Calculations on VCrMn [P4mm, #99] with r²SCAN yield an energy above hull (E_hull) of 27 meV/atom, an energy of cohesion of 3.92 eV per atom, a total density of states (TDOS) at E_F of 0.46 per eV per atom, a band-structure Sommerfeld coefficient γ_band of 3.27 mJ/(mol K²) and a volumetric mass density of 6.63 g/cm3.
With r²SCAN, we obtain for La2Ru2Si2B [C2/m] an energy above hull (E_hull) of 3 meV/atom, an energy of cohesion of 5.96 eV per atom, a total density of states (TDOS) at E_F of 0.44 per eV per atom, a band-structure Sommerfeld coefficient γ_band of 7.21 mJ/(mol K²) and a volumetric mass density of 6.61 g/cm3.
With r²SCAN, we obtain for Ag5F2 [C2/m] an energy above hull (E_hull) of 51 meV/atom, an energy of cohesion of 2.98 eV per atom, a total density of states (TDOS) at E_F of 0.16 per eV per atom, a band-structure Sommerfeld coefficient γ_band of 2.66 mJ/(mol K²) and a volumetric mass density of 8.76 g/cm3.
With r2SCAN+rVV10, we obtain for TaTe₂ [C2/m, #12] an energy above hull (E_hull) of 35 meV/atom, an energy of cohesion of 4.84 eV per atom, a total density of states (TDOS) at E_F of 0.019 per eV per atom, a band-structure Sommerfeld coefficient γ_band of 0.15 mJ/(mol K²), a volumetric mass density of 8.76 g/cm3 and an E_form (SOC) of -0.388 eV per atom. When TaTe2 (phase not stated) is measured, the density is 9.4 g/cm³ (monoclinic).